Compound & Symmetry & Theory & Result \\
\hline
Tb4CoCd & F-43m & DFT-r2SCAN & plasma frequency 1.82 eV; rms Fermi velocity 2.20 ×10⁵ m/s; resistivity times mean free path 34.7 ×10⁻¹⁶ Ω m² \\
SrYNi2In4 & Amm2 & DFT-r2SCAN & plasma frequency 3.73 eV; rms Fermi velocity 4.87 ×10⁵ m/s; resistivity times mean free path 18.4 ×10⁻¹⁶ Ω m²; lowest plasma frequency 3.46 eV; highest plasma frequency 4.19 eV; resistivity times mean free path along best axis 14.7 ×10⁻¹⁶ Ω m² \\
ScZr2NiAu2Al3 & Amm2 & DFT-r2SCAN & plasma frequency 2.78 eV; rms Fermi velocity 3.09 ×10⁵ m/s; resistivity times mean free path 21.5 ×10⁻¹⁶ Ω m²; lowest plasma frequency 2.04 eV; highest plasma frequency 3.82 eV; resistivity times mean free path along best axis 11.9 ×10⁻¹⁶ Ω m² \\
AgPtBr2F4 & C2/m & DFT-r2SCAN & plasma frequency 2.32 eV; rms Fermi velocity 3.18 ×10⁵ m/s; resistivity times mean free path 33.2 ×10⁻¹⁶ Ω m²; lowest plasma frequency 0.59 eV; highest plasma frequency 3.80 eV; resistivity times mean free path along best axis 13.6 ×10⁻¹⁶ Ω m² \\
Sc2HfCo & Cmcm & DFT-r2SCAN & plasma frequency 2.06 eV; rms Fermi velocity 2.30 ×10⁵ m/s; resistivity times mean free path 29.8 ×10⁻¹⁶ Ω m²; lowest plasma frequency 1.07 eV; highest plasma frequency 2.98 eV; resistivity times mean free path along best axis 15.1 ×10⁻¹⁶ Ω m² \\
Ti3Pt5 & Fmmm & DFT-r2SCAN & plasma frequency 2.64 eV; rms Fermi velocity 3.00 ×10⁵ m/s; resistivity times mean free path 25.7 ×10⁻¹⁶ Ω m²; lowest plasma frequency 2.09 eV; highest plasma frequency 3.48 eV; resistivity times mean free path along best axis 14.6 ×10⁻¹⁶ Ω m² \\
Tb4HfAl15 & R-3m & DFT-r2SCAN & plasma frequency 3.92 eV; rms Fermi velocity 6.66 ×10⁵ m/s; resistivity times mean free path 22.8 ×10⁻¹⁶ Ω m²; lowest plasma frequency 3.40 eV; highest plasma frequency 4.16 eV; resistivity times mean free path along best axis 20.2 ×10⁻¹⁶ Ω m² \\
Ti3SiC & Pnma & DFT-r2SCAN & plasma frequency 3.41 eV; rms Fermi velocity 3.32 ×10⁵ m/s; resistivity times mean free path 14.7 ×10⁻¹⁶ Ω m²; lowest plasma frequency 1.82 eV; highest plasma frequency 5.16 eV; resistivity times mean free path along best axis 6.73 ×10⁻¹⁶ Ω m² \\
CaAgO2 & Cmmm & DFT-r2SCAN & plasma frequency 2.66 eV; rms Fermi velocity 4.30 ×10⁵ m/s; resistivity times mean free path 30.8 ×10⁻¹⁶ Ω m²; lowest plasma frequency 1.86 eV; highest plasma frequency 3.12 eV; resistivity times mean free path along best axis 23.9 ×10⁻¹⁶ Ω m² \\
La2MgAlTe5 & Cmc21 & r²SCAN+rVV10 & plasma frequency 1.88 eV; rms Fermi velocity 4.11 ×10⁵ m/s; resistivity times mean free path 58.8 ×10⁻¹⁶ Ω m²; lowest plasma frequency 0.54 eV; highest plasma frequency 3.08 eV; resistivity times mean free path along best axis 22.4 ×10⁻¹⁶ Ω m² \\
HfNb3Co8 & P3m1 & DFT-r2SCAN & plasma frequency 2.36 eV; rms Fermi velocity 1.98 ×10⁵ m/s; resistivity times mean free path 19.1 ×10⁻¹⁶ Ω m²; lowest plasma frequency 2.14 eV; highest plasma frequency 2.47 eV; resistivity times mean free path along best axis 18.3 ×10⁻¹⁶ Ω m² \\
Mn2TiSn & Fm-3m & DFT-r2SCAN & plasma frequency 4.03 eV; rms Fermi velocity 3.89 ×10⁵ m/s; resistivity times mean free path 13.7 ×10⁻¹⁶ Ω m²; spin polarisation of current 40 % \\
Hf3Ru2Ag & P4/mmm & DFT-r2SCAN & plasma frequency 3.98 eV; rms Fermi velocity 5.07 ×10⁵ m/s; resistivity times mean free path 16.7 ×10⁻¹⁶ Ω m²; lowest plasma frequency 3.09 eV; highest plasma frequency 4.35 eV; resistivity times mean free path along best axis 14.0 ×10⁻¹⁶ Ω m² \\
Ca2Ag5Zn2 & P4/mmm & DFT-r2SCAN & plasma frequency 5.94 eV; rms Fermi velocity 8.69 ×10⁵ m/s; resistivity times mean free path 13.0 ×10⁻¹⁶ Ω m²; lowest plasma frequency 4.74 eV; highest plasma frequency 6.46 eV; resistivity times mean free path along best axis 11.4 ×10⁻¹⁶ Ω m² \\
V12Rh3Si & Pmmm & DFT-r2SCAN & plasma frequency 2.43 eV; rms Fermi velocity 2.04 ×10⁵ m/s; resistivity times mean free path 18.6 ×10⁻¹⁶ Ω m²; lowest plasma frequency 1.58 eV; highest plasma frequency 2.78 eV; resistivity times mean free path along best axis 14.5 ×10⁻¹⁶ Ω m² \\
CaCuGe & P63/mmc & DFT-r2SCAN & plasma frequency 4.94 eV; rms Fermi velocity 6.42 ×10⁵ m/s; resistivity times mean free path 14.0 ×10⁻¹⁶ Ω m²; lowest plasma frequency 3.50 eV; highest plasma frequency 5.52 eV; resistivity times mean free path along best axis 12.2 ×10⁻¹⁶ Ω m² \\